DFT results

DFT (PBEsol) run on intermetallic LaZn [Pm-3m] finished: density = 6.758 g/cm³, mean distance to the nearest neighbour = 3.195 Å, lattice constant a = 3.689 Å, mean distance from the La site to its 8 nearest neighbours = 3.195 Å [observed: a = 3.76 Å (B2)]
r2SCAN+U run on CaMnPd2O6 [C2/m] finished: largest atomic moment = 4.08 μB, magnetisation = 0.00 T, size of the spin polarisation at Fermi level = 0.0 %, lead of parallel spins over the best other order = -5 meV per magnetic atom
DFT (PBE) run on fluorite CdF2 [Fm-3m], +2% biaxial strain in the (111) plane, other dimensions held finished: computed band gap = 2.73 eV [observed: unstrained CdF2 (Fm-3m): band gap = 8.0 eV (approximate)]
r2SCAN meta-GGA run on Cu2O5P [C2/c] finished: density = 4.66 g/cm³, energy above competing phases = 61 meV/atom, cohesive energy = 4.57 eV/atom, states at Fermi level = 0.18 per eV per atom
DFT (PBEsol) run on cubic BaCl2, under 6 GPa pressure finished: lowest optical phonon at the zone centre (negative if imaginary) = 178.9 cm⁻¹, mean lattice thermal conductivity at 300 K = 8.552 W/(m K), mean lattice thermal conductivity at 300 K with a single isotope of each element = 8.728 W/(m K)
r2SCAN+rVV10 run on LaTeCl [P4/nmm] finished: mean mass of the heavier carrier = 0.97 mₑ
rSCAN run on anatase-type O2Sn (remark: doubtful: it includes the strain energy of another functional's geometry) finished: energy relative to the rutile structure = 87.14 meV/atom
WC+SOC run on rock-salt NSc [Fm-3m] finished: density of states within about 0.2 eV of the Fermi level = 0.028 states/eV per atom
HSE06 hybrid DFT run on holmium copper tin chloride (HoCuSnCl6) [R3] (remark: 4f levels left out) finished: computed band gap = 3.99 eV
RPBE against the same mixture run on tantalum nickel silicide (Ta2NiSi2) [Immm], compare: mixture finished: energy in RPBE above the mixture of its competing phases = -20 meV per atom
r2SCAN meta-GGA run on lithium indium sulfide (LiInS2) [Pmc21] finished: net magnetic moment = 0.00 μB per atom
DFT (PBEsol) run on rock-salt LaSe finished: density = 6.633 g/cm³, mean distance to the nearest neighbour = 3.010 Å, lattice constant a = 6.020 Å, mean distance from the Se site to its 6 nearest neighbours = 3.010 Å [observed: a = 6.066 Å (NaCl type)]
r2SCAN meta-GGA run on BCo6P2 [P-62m] finished: net magnetic moment = 0.61 μB per atom
r2SCAN+rVV10 run on barium lead iodide (BaPb2I6) [P-31m] finished: volume = 45.5 Å³ per atom
r2SCAN meta-GGA run on intermetallic Ca2Rh2Bi [C2/c] finished: density = 7.24 g/cm³, cohesive energy = 4.07 eV/atom, states at Fermi level = 0.31 per eV per atom
HSE06@PBE run on CNNaO [R3m] finished: computed band gap = 5.95 eV